Calculated properties

1. BeV2O6 [C2], neutral O vacancy (site 1 of 3), 36-atom cell: r2SCAN net spin moment of the cell 2 μB
2. Zr3Si [P4_2/n], (001) slab, top layer Zr (out of ZrSi), then Si (out of ZrSi), Zr, Zr, Zr, Zr, ZrSi, ZrSi and Zr: r2SCAN surface energy 1.84 J/m2
3. ErAuSn [P6_3mc]: r2SCAN field gradient Vzz (Sn) 9.38 ×10²¹ V/m², field gradient's asymmetry (Sn) 0.00
4. MgIn2GeO6 [R3], neutral Mg on the In site (site 1 of 2), pure-element reservoirs, 40-atom supercell: r2SCAN defect formation energy 0.01 eV
5. B0.923Ga0.077P [F-43m], disordered solid solution: HSE06 computed band gap 1.87 eV
6. C5FeO5 [C2/c], -1% biaxial strain in the (001) plane: r2SCAN+D3(BJ) (remark: doubtful) hole mass (harmonic mean over directions) 6.154 m_e
7. MoCrP2 [P6_3/mmc]: r2SCAN plasma frequency 1.58 eV, rms Fermi velocity 2.12 ×10⁵ m/s, resistivity times mean free path 45.5 ×10⁻¹⁶ Ω m², lowest plasma frequency 1.53 eV, highest plasma frequency 1.61 eV, resistivity times mean free path along best axis 45.4 ×10⁻¹⁶ Ω m²
8. HfTi2N4 [Cmcm], negative charge carriers (e⁻): HSE06+SOC highest power factor over relaxation time (300 K) 2.1 ×10¹⁰ W/(m K² s), highest power factor over relaxation time (600 K) 6.4 ×10¹⁰ W/(m K² s), highest power factor over relaxation time (900 K) 12 ×10¹⁰ W/(m K² s)
9. Sc2Ni2Rh4C [I4/mmm]: r2SCAN unscreened plasma energy of free electrons 3.92 eV, least unscreened plasma energy over polarisations 3.36 eV, lowest plasmon 13.03 eV, sunlight absorbed by an opaque piece 44 %, daylight through a 10 nm film 19 %, width of hyperbolic range 0.00 eV
10. SnPtSe4 [C2/m]: M05-2X computed smallest direct gap 3.649 eV
11. Rb2LiTiBr6 [C2/m]: r2SCAN+U+rVV10 mean electron mass 4.10 m_e
12. CaRh6Si3As [P-6m2]: the RPA on formation and cohesion (on r2SCAN's orbitals) cohesive energy by the RPA 5.47 eV per atom
13. Hf2RhAu [P4/mmm]: r2SCAN wavelength (dip in reflectance) 440 nm, reflectance (dip in reflectance) 27 %
14. CuCo3Sn2S8 [Imm2]: r2SCAN states at Fermi level with spin-orbit coupling 0.12 per eV per atom
15. Ca6HfO8 [Fm-3m], interstitial Hf: HSE06 (remark: further charges may be stable) transition level above valence band (+4/+3) 4.09 eV, transition level below conduction band (+4/+3) 1.76 eV, transition level above valence band (+1/0) 4.87 eV, transition level below conduction band (+1/0) 0.98 eV
16. PtCuAl [P-3m1], (11-20) surface, 6.4 Å film: rev-vdW-DF2 work function 5.02 eV